formula	space group	method	result
Ti5Te6Se2	C2/m	MACE-MPA-0 (machine-learned potential)	volume of the unit cell 662.7 Å³; number of atoms in the cell 26
Zn4Ir7As6	Im-3m	r²SCAN	unit-cell volume 523.9 Å³; number of formula units Z 2; volume per atom 15.41 Å³
Ga3AsSb2	Imm2	PET-MAD-S 1.6+D3(BJ) (machine-learned potential)	unit-cell volume 315.5 Å³; number of formula units Z 2; volume per atom 26.29 Å³
vacancy-ordered double perovskite Rb2HfCl6	Fm-3m	HSEsol	volume of the unit cell 1038 Å³; number of atoms in the cell 36
hcp Ni	-	EAM (force field)	unit cell volume (2 atoms) 21.90 Å³; volume per atom 10.95 Å³
Sn2CdPb2S5	R-3m	r²SCAN	unit cell volume (hexagonal axes) 735.3 Å³; number of formula units Z 3
Ti12Cu9Er2O36	P-3	r2SCAN+U	volume of the conventional unit cell 601.8 Å³; number of formula units Z 1; volume per atom 10.20 Å³
GaInCu2S4	I-4	PET-OMat-S (machine-learned potential)	conventional cell volume 326.2 Å³; number of formula units Z 2; volume per atom 20.39 Å³